Calculated properties

RbMo2O4F5 [Pnma] by HSE06+D3 → volume of the unit cell (Z = 4) 746.4 Å³
InCu2BiSb2 [R3m] by PET-OMat-S (machine-learned potential) → volume of the unit cell (hexagonal axes) 436.3 Å³, number of atoms in the cell 18
TaMo2Se2Te4 [P3m1] by r²SCAN+rVV10 → volume of the unit cell (Z = 1) 226.4 Å³, volume per atom 25.16 Å³
Ba5Zn3O [P4/nmm] by r²SCAN+rVV10 → volume of the unit cell 582.1 Å³, number of atoms in the cell 18
Li2PdH4 [Cmce] by r2SCAN meta-GGA → volume of the unit cell 539.3 Å³, number of atoms in the cell 56
Cs2Sr2PBi [P4mm] by mBEEF → volume of the unit cell 271.4 Å³, number of formula units Z 1, volume per atom 45.24 Å³
Ga2Se2Te [Immm] by r²SCAN+SOC → volume of the unit cell 250.3 Å³, number of formula units Z 2, volume per atom 25.03 Å³
TaPt [Cmcm] by PET-MAD-S 1.6 (machine-learned potential) → volume of the unit cell (Z = 4) 131.8 Å³
Rb2PdSSe [Imm2] by r²SCAN+rVV10 → volume of the unit cell 273.3 Å³, number of atoms in the cell 10
Na3CaLuSe4 [P-43m] by DFT (PBEsol) → volume of the unit cell (9 atoms) 265.6 Å³
delafossite CuGaO2 [R-3m] by r2SCAN meta-GGA → volume of the unit cell (hexagonal axes, 12 atoms) 130.7 Å³, volume per atom 10.89 Å³
Nb2WMo [Fm-3m] by HSE06 hybrid DFT → volume of the unit cell 264.2 Å³, number of formula units Z 4